orthorhombic Ga<sub>2</sub>S<sub>3</sub> [Imm2, orthorhombic] | r²SCAN | electronic permittivity by r2SCAN 5.47; vs experiment: Ga2S3 (γ, F-43m): electronic permittivity = 5.8 (298 K, infrared reflectivity)